[r2SCAN+rVV10] Hf2Te3 (space group R3m): cell volume V (hexagonal axes, Z = 3) = 437.6 Å³
[HSE] 1T-PdTe2: unit cell volume (Z = 1) = 73.28 Å³
[GGA-PBE] MnNi6Ge6 (space group P6/mmm): unit-cell volume (13 atoms) = 172.5 Å³, volume per atom = 13.27 Å³
[GGA-PBEsol] Ru8GeSi7 (space group R3): unit cell volume (hexagonal axes) = 626.4 Å³, number of formula units Z = 3